ordered Zr0.25Ti0.75N (P4/mmm) by PET-MAD-S 1.6 (machine-learned potential) -> cell volume V 82.50 Å³, number of atoms in the cell 8
Y4Ni3Ga (Pmm2) by PET-OMat-S (machine-learned potential) -> cell volume V 168.3 Å³, number of atoms in the cell 8
TlAsS2 (R-3m) by GGA-PBE -> cell volume V (hexagonal axes, Z = 3) 281.4 Å³
Ta2S (P4/ncc) by r2SCAN+rVV10 -> cell volume V 1090 Å³, number of atoms in the cell 60, volume per atom 18.16 Å³
ordered HfI0.5Br1.5 (Pmn21) by r2SCAN+rVV10 -> cell volume V 324.1 Å³, number of atoms in the cell 12
NaGaTiO4 (Pmmn) by r2SCAN+U -> cell volume V 341.3 Å³, number of formula units Z 4
Th6Cd23 (Fm-3m) by r2SCAN meta-GGA -> cell volume V 2755 Å³, number of atoms in the cell 116, volume per atom 23.75 Å³
SrMgZn2 (Pnma) by r2SCAN meta-GGA -> cell volume V 396.3 Å³, number of formula units Z 4
Ti5Ga2Si2 (Cmce) by r2SCAN meta-GGA -> cell volume V (Z = 4) 572.8 Å³
burnt lime by DFT-LDA -> cell volume V 104.4 Å³, number of atoms in the cell 8, volume per atom 13.05 Å³
Ca3Au2AgIn3 (P-62m) by GGA-PBEsol -> cell volume V 207.4 Å³, number of formula units Z 1, volume per atom 23.05 Å³
YIr2B (P6222) by GGA-PBE -> cell volume V 190.7 Å³, number of formula units Z 3, volume per atom 15.89 Å³
zinc telluride (P63/mmc) by GGA-PBEsol -> cell volume V 91.54 Å³, number of formula units Z 2
PaNiP (P63/mmc) by r2SCAN meta-GGA -> cell volume V 100.3 Å³, number of formula units Z 2
BeCN2 (I-4m2) by GGA-PBE -> cell volume V (Z = 2) 77.28 Å³, volume per atom 9.660 Å³
NaMgBN2 (I-4m2) by DFT-LDA -> cell volume V (10 atoms) 142.5 Å³
Ni6Ir15Pt4Ga2 (C2/m) by r2SCAN meta-GGA -> cell volume V 739.3 Å³, number of atoms in the cell 54
ZrSeH2 (R3m) by PET-OMAD-S (machine-learned potential) -> cell volume V (hexagonal axes, 12 atoms) 142.4 Å³, volume per atom 11.87 Å³
MgRhZn2 (P4/mmm) by r2SCAN meta-GGA -> cell volume V 57.36 Å³, number of atoms in the cell 4, volume per atom 14.34 Å³
Ca4AlAs (P4/mmm) by r2SCAN meta-GGA -> cell volume V (Z = 1) 193.0 Å³, volume per atom 32.17 Å³
CaSnSSe (Pmm2) by GGA-PBEsol -> cell volume V (4 atoms) 98.57 Å³, volume per atom 24.64 Å³
AuBr2 (C2/m) by r2SCAN+rVV10 -> cell volume V (Z = 2) 170.8 Å³, volume per atom 28.47 Å³
LiVMoO6 (Cm) by r2SCAN+rVV10 -> cell volume V (18 atoms) 205.0 Å³
TiMoS2Se2 (P3m1) by PBE+D3(BJ) -> cell volume V (Z = 1) 114.0 Å³
Li2Ca3Mg2Al2N6 (P21/c) by r2SCAN+rVV10 -> cell volume V 357.3 Å³, number of atoms in the cell 30
CaHf2Pd9 (P4/mmm) by r2SCAN meta-GGA -> cell volume V (Z = 1) 194.5 Å³
CsYCdSe3 (Cmcm) by r2SCAN meta-GGA -> cell volume V (Z = 4) 769.9 Å³
ilmenite sodium metaantimonate (R-3) by r2SCAN meta-GGA -> cell volume V (hexagonal axes) 388.8 Å³, number of formula units Z 6
Co2Ni2GaHg3 (Fmmm) by r2SCAN meta-GGA -> cell volume V 470.3 Å³, number of formula units Z 4
PtTeS (P3m1) by r2SCAN+rVV10 -> cell volume V (Z = 1) 62.88 Å³
Ba2CuInS4 (P21/m) by r2SCAN meta-GGA -> cell volume V 434.7 Å³, number of formula units Z 2
InAlSb2 (R3m) by RPBE+D3 -> cell volume V (hexagonal axes) 392.5 Å³, number of formula units Z 3